DFT results

Formula  Space group  Method  Remark  Result
BiScSe2Te  R3m  optB88-vdW  -  cell volume V (hexagonal axes, 30 atoms) 880.3 Å³
SiBO3F  R3  r2SCAN+rVV10  -  unit cell volume (hexagonal axes, 18 atoms) 259.7 Å³; volume per atom 14.43 Å³
PdFe3C  Pm-3m  SCAN  -  unit cell volume 57.29 Å³; number of atoms in the cell 5; volume per atom 11.46 Å³
WMo3Sr2S12  C2  PET-OMAD-S (machine-learned potential)  -  volume of the unit cell 824.3 Å³; number of formula units Z 2; volume per atom 22.90 Å³
SnKS3  P-1  r2SCAN+D3(BJ)  -  unit-cell volume 262.6 Å³; number of formula units Z 2; volume per atom 26.26 Å³
Fe2YBSi  I4mm  DFT (r2SCAN)  -  unit-cell volume 133.7 Å³; number of formula units Z 2
AuIn  Pm-3m  DFT-PBEsol  -  volume of the unit cell 40.20 Å³; number of atoms in the cell 2
CaMg7O2F12  Pm  DFT-PBEsol  -  volume of the unit cell (22 atoms) 239.7 Å³; volume per atom 10.90 Å³
Zn4SeSPo2  I-4  DFT-PBEsol  -  volume of the unit cell 405.3 Å³; number of formula units Z 2
Cu3CsO2  P-3m1  DFT-PBE  doubtful  unit cell volume 135.0 Å³; number of formula units Z 1
orthorhombic CuS  Cmcm  DFT (r2SCAN)  -  unit-cell volume (Z = 12) 402.0 Å³; volume per atom 16.75 Å³
Ru2NiPt  P4/mmm  DFT (r2SCAN)  -  unit-cell volume 53.17 Å³; number of formula units Z 1
SnYSrSb3  P21/m  DFT (r2SCAN)  -  volume of the conventional unit cell (Z = 4) 817.4 Å³
Hf4SnO9  C2  MACE-MPA-0 (machine-learned potential)  -  unit cell volume (28 atoms) 455.0 Å³; volume per atom 16.25 Å³
NiCoZr4  I422  DFT-PBEsol  -  conventional cell volume (Z = 2) 211.3 Å³
BiInCs2I6  R3  DFT (LDA)  doubtful  cell volume (hexagonal axes) 1344 Å³; number of atoms in the cell 30; volume per atom 44.81 Å³
ScLiGe2O6  R3  DFT (r2SCAN)  -  unit cell volume (hexagonal axes, Z = 3) 286.8 Å³
ZnMgTe2  Pna21  PET-OMAD-S (machine-learned potential)  -  cell volume 490.1 Å³; number of formula units Z 4
GdAl(BO3)2  Ibam  DFT (r2SCAN)  -  unit cell volume (Z = 4) 443.6 Å³
SiGe  R-3m  DFT (LDA)  -  cell volume (hexagonal axes) 250.6 Å³; number of formula units Z 6
Al3AgNi  R3m  MACE-MPA-0 (machine-learned potential)  -  conventional cell volume (hexagonal axes, 15 atoms) 230.3 Å³; volume per atom 15.35 Å³
LiWO2  P-1  DFT (r2SCAN)  -  volume of the conventional unit cell 148.6 Å³; number of formula units Z 4; volume per atom 9.290 Å³
HfSSe  P3m1  PBE+D3(BJ)  -  unit cell volume 68.59 Å³; number of atoms in the cell 3
ordered Cd0.25Zn0.75Se0.5Te0.5  Pm  Stillinger-Weber (force field)  -  unit cell volume (8 atoms) 213.5 Å³; volume per atom 26.69 Å³